Computed values

[HSE] Ba4B2ON4 [Cmce], O vacancy (remark: further charges may be stable): (2+/+) charge transition level above the VBM = 1.84 eV, (2+/+) charge transition level below the CBM = 2.16 eV, (+/0) charge transition level above the VBM = 3.20 eV, (+/0) charge transition level below the CBM = 0.80 eV
[HSE06+SOC] AgCNH2S2 [I-42d, No. 122], conduction electrons: maximum power factor per unit relaxation time (PF/τ) at 300 K = 6.7 ×10¹⁰ W/(m K² s), maximum power factor per unit relaxation time (PF/τ) at 600 K = 16 ×10¹⁰ W/(m K² s), maximum power factor per unit relaxation time (PF/τ) at 900 K = 22 ×10¹⁰ W/(m K² s)